Simulation summary

| Formula | Space group | Functional | Result |
|---|---|---|---|
| Sc8C4S2TeSe | Imm2 | GGA-PBEsol | unit cell volume 505.3 Å³; number of formula units Z 2; volume per atom 15.79 Å³ |
| Cu2MoO4(SeO3) | P21/c | r2SCAN+U+rVV10 | unit cell volume (44 atoms) 586.5 Å³; volume per atom 13.33 Å³ |